First-principles data

Q: What does HSE06 give for Bi2InRb3 (Ibam)?
A: The theoretical minimum vertical gap between the valence and conduction bands is 0.66 eV, the theoretical energy gap including spin-orbit interaction is 0.12 eV and the theoretical lowest direct bandgap including spin-orbit interaction is 0.12 eV.

Task: estimate the r2SCAN result for Ni8LaSrB2 (P6/mmm).
Answer: real part ε_1 of the complex permittivity for 633 nm light -0.08 and ε_2 at 633 nm 25

Task: estimate the r2SCAN result for strontium hafnate (Pnma).
Answer: thermal pressure coefficient along the a axis at room temperature 2.8 MPa/K, b-axis thermal pressure coefficient at room temperature 4.2 MPa/K and c-axis thermal pressure coefficient at room temperature 4.6 MPa/K

Task: estimate the r2SCAN+rVV10 result for ordered MgTe0.2Se0.8 (I-4m2).
Answer: mean atomic volume 27.4 Å³/atom

Task: estimate the r2SCAN result for ZnSrGe (P6_3/mmc).
Answer: reflectance dip wavelength 410 nm and reflectance at the dip 34 %

Q: What does r2SCAN give for In2Pt7Ba3 (R-3m)?
A: The D(E_F) is 0.46 per eV per atom.

Q: What does r2SCAN give for Cu2GeSSe2 (Cmc2_1) ((010) biaxial strain, ε_∥ = +2.4%, ε_⊥ = 0)?
A: The strain energy per atom is 11.52 meV atom⁻¹ and the average in-plane stress (tensile positive) is 3.563 GPa.

Q: What does r2SCAN give for Ta4CuGe (I422)?
A: The unscreened plasma frequency is 3.5 eV, the RMS Fermi speed is 0.39 ×10⁶ m/s, the spin-summed Fermi-level DOS is 0.52 per eV per atom, the electron–phonon coupling constant λ is 0.45, the transport EPC parameter is 0.48 and the energy below which phonons contribute 50% of the transport coupling constant λ_tr is 13 meV.

Task: estimate the HSE06 result for AcBaO2Br (I4mm).
Answer: theoretical minimum vertical gap between the valence and conduction bands 4.46 eV, theoretical energy gap including spin-orbit interaction 4.20 eV and theoretical lowest direct bandgap including spin-orbit interaction 4.35 eV

Task: estimate the r2SCAN+rVV10 result for Pd3Nd2Sb4 (Cmce) (remark: 4f moments left out).
Answer: net magnetic moment μ 0.00 μ_B/atom

Task: estimate the r2SCAN+U result for Pd3Ni2O8 (C2/m).
Answer: energy above the convex hull 35 meV atom⁻¹ and density 6.59 g/cm^3

Task: estimate the r2SCAN+U result for MoFeSbO6 (P4_2nm).
Answer: distance between the nearest molybdenum and oxygen atoms 1.92 Å, distance between the nearest antimony and oxygen atoms 1.96 Å and distance between the nearest iron and oxygen atoms 2.03 Å

Q: What does r2SCAN give for Sr4LaO10B3 (Cm) (remark: signs depend on the cell's orientation)?
A: The d12 (SHG) is 1.70 pm/V, the d32 (SHG) is 1.12 pm/V, the d13 (SHG) is -0.90 pm/V, the d33 (SHG) is -0.73 pm/V, the d31 (SHG) is -0.42 pm/V and the d11 (SHG) is 0.03 pm/V.

Task: estimate the r2SCAN result for TiAl3 on Si(110).
Answer: γ_int 0.92 J m⁻²

Task: estimate the r2SCAN result for In5Rh6Zr (Cmmm).
Answer: maximum ρλ over the transport axes 34.0 ×10⁻¹⁶ Ω m²

Task: estimate the r2SCAN result for Zn4Fe5 (I4/mmm).
Answer: CIE L* 80, CIELAB a* (+ red, − green) 3, colour coordinate b* 5 and C*_ab 6

Task: estimate the r2SCAN result for InPt4Sc3 (R-3m).
Answer: reflectivity (450 nm) 30 %, reflectivity (550 nm) 46 %, reflectivity (633 nm) 63 % and reflectivity (650 nm) 64 %

Task: estimate the r2SCAN result for ordered Si0.5Ge0.5O2 (Pnc2).
Answer: one-third of the trace of the high-frequency dielectric tensor 3.680 and isotropically averaged refractive index n(λ → ∞) 1.918

Q: What does HSE06 give for cubic indium germanate?
A: The theoretical bandgap is 3.09 eV.
In experiments on In2Ge2O7 (C2/m), the band gap is 4.43 eV.

Q: What does r2SCAN+rVV10 with HSE06 band edges give for lead incorporated on the bismuth sublattice (PbBi) in Bi2SrO4 (C2/m) (on the 4i (0.42, 0, 0.73) site)?
A: The charge-state transition level (+/0) referenced to the VBM is 1.19 eV, the donor ionization energy (+/0) is 2.54 eV, the acceptor ionization energy (0/−) is 1.21 eV and the charge-state transition level (0/−) under the CBM is 2.52 eV.

Q: What does r2SCAN give for Ag4MgP2 (P4_2/mnm)?
A: The mean atomic volume is 18.6 Å³/atom.

Q: What does r2SCAN give for Sn3PdIr2Sc3 (P-62m)?
A: The average volume of scandium atoms by Bader partitioning is 10.8 Å^3, the average volume of iridium atoms by Bader partitioning is 26.0 Å^3, the average volume of palladium atoms by Bader partitioning is 20.3 Å^3 and the average volume of tin atoms by Bader partitioning is 21.3 Å^3.

Q: What does r2SCAN give for Li6PoO6 (R-3m)?
A: The theoretical minimum vertical gap between the valence and conduction bands is 2.04 eV and the theoretical energy gap including spin-orbit interaction is 2.08 eV.

Task: estimate the r2SCAN result for ZnSr2I6 (P-1).
Answer: density 4.08 g/cm^3, signed distance to the hull of all other phases (positive above) 10 meV atom⁻¹ and energy of cohesion 2.93 eV atom⁻¹